tetragonal ordered Nb0.25Ta0.75O2 (P4/mmm)
functional: MACE-MPA-0 (machine-learned potential)
cell volume: 126.6 Å³
number of atoms in the cell: 12